Cr2Se2IBr (Imm2) was studied in r2SCAN+rVV10 fit to orders, where its magnon bandwidth by the fit to orders equals 88 meV, its Curie-Weiss temperature by the fit to orders equals 355 K and its mean-field ordering temperature by the fit to orders equals 355 K.